DFT results

Q: What does PET-OMat-S (machine-learned potential) give for rutile RuO2 (-0.75% biaxial strain parallel to (001))?
A: The lowest optical phonon frequency at Γ (imaginary shown as negative) is 193.6 cm⁻¹.

Q: What does PET-OMat-S (machine-learned potential) give for Nb3CrC4 (Pm-3m) (+1% biaxial strain parallel to (001))?
A: The lowest optical phonon frequency at Γ (imaginary shown as negative) is 96.65 cm⁻¹.